First-principles data

1. AuCu2Pt in Cmmm, No. 65: DFT (r2SCAN) energy of formation -0.14 eV per atom
2. AuTcP2O8 in P-1, No. 2: DFT (r2SCAN) energy of formation -1.76 eV per atom
3. Ca2CmSbO6 in Pc: DFT (r2SCAN) energy of formation -2.86 eV per atom
4. CrF2 (chromium(II) fluoride) in P2_1/c, No. 14: r2SCAN+D3 (remark: D3 may have made this false) energy of formation -2.71 eV per atom [experimental value: formation enthalpy = -778 kJ/mol, or -2.69 eV/atom (298 K)]
5. CeInSn2Br8 in P2/m: r2SCAN+U energy of formation -1.24 eV per atom
6. La6Ir3O in Cmc21: DFT (r2SCAN) energy of formation -1.19 eV per atom
7. Ta2NbSb in P42/mmc: DFT (r2SCAN) energy of formation -0.23 eV per atom
8. WUO6 in P4, No. 75: r2SCAN+U energy of formation -2.74 eV per atom
9. GeAt2 in P-3m1: r2SCAN+rVV10 energy of formation -0.17 eV per atom
10. AgSbS2 (silver antimony sulfide) in Pnma, No. 62: DFT (r2SCAN) energy of formation -0.25 eV per atom [experimental value: AgSbS2 (phase not stated): formation enthalpy = -103 kJ/mol (298 K, EMF)]
11. LuRb3Br5Cl in P1, No. 1: hybrid DFT (HSE06) energy of formation -2.08 eV per atom
12. C4H6Se4 in P2_1/c, No. 14: SevenNet-0 (machine-learned potential) (remark: doubtful: it includes the strain energy of another functional's geometry) energy of formation 0.06 eV per atom
13. VNiO3 in P-1, No. 2: DFT (r2SCAN) energy of formation -2.06 eV per atom
14. RuPu3Cs2O12 in P-1, No. 2: r2SCAN+U energy of formation -2.34 eV per atom
15. Cs2B12H12 (cesium dodecaborate) in Fm-3, No. 202: DFT (r2SCAN) energy of formation -0.43 eV per atom
16. CuHgCr4S8 in F-43m: DFT (r2SCAN) energy of formation -0.85 eV per atom
17. YTi2Al4 in I4/mmm: rMS-RPBEl (remark: doubtful: it includes the strain energy of another functional's geometry) energy of formation -0.43 eV per atom
18. Mo5NbTa2 in I4/mmm, No. 139: SG4 (remark: doubtful: it includes the strain energy of another functional's geometry) energy of formation -0.14 eV per atom
19. CsLaTe2 in C2/m: r2SCAN+rVV10 energy of formation -1.72 eV per atom
20. Ba3BiSnO4 in P4mm: DFT (r2SCAN) energy of formation -2.22 eV per atom
21. Ca3WO6 (tricalcium tungstate) in R-3, No. 148: DFT (r2SCAN) energy of formation -3.07 eV per atom [experimental value: Ca3WO6 (P21/c): formation enthalpy = -2930.5 kJ/mol (298 K)]
22. Cu(NO3)2 in Pmn21: DFT (r2SCAN) energy of formation -0.37 eV per atom [experimental value: Cu(NO3)2 (phase not stated): formation enthalpy = -303 kJ/mol (298 K)]
23. Ni3RhGe4 in Pm: DFT (r2SCAN) energy of formation -0.34 eV per atom
24. ZrxTi1−xTe2 (x = 0.476) in P-3m1, No. 164, statistically disordered mixed crystal: r2SCAN+rVV10 energy of formation -0.93 eV per atom
25. Zn4AgIrSi2 in P-6m2, No. 187: DFT (r2SCAN) energy of formation -0.02 eV per atom
26. Li2AgSO4F in P-42m: hybrid DFT (HSE06) energy of formation -1.68 eV per atom
27. Co3Ge2 in P4/mmm: DFT (r2SCAN) energy of formation 0.06 eV per atom
28. Sn2Al3CuY3 in P-62m, No. 189: DFT (r2SCAN) energy of formation -0.62 eV per atom
29. orthorhombic SnPd: rMS-RPBEl energy of formation -0.59 eV per atom
30. ZnBiCsSe3 in P2_1/m, No. 11: r2SCAN+rVV10 energy of formation -0.89 eV per atom
31. CaBaSi in Pnma, No. 62: PET-OMAD-S (machine-learned potential) energy of formation -0.44 eV per atom
32. Au5PtLa6 in Immm, No. 71: DFT (r2SCAN) energy of formation -0.89 eV per atom